{"formula": "Ti3GeN", "sg": "Cmcm", "xc": "phonons alone in r2SCAN, at 300 K", "electron λ_mfp (300 K, r2SCAN, any SOC correction applied) [nm]": 5.7, "intrinsic (phonon-limited) resistivity ρ at 300 K [μΩ·cm]": 30.74}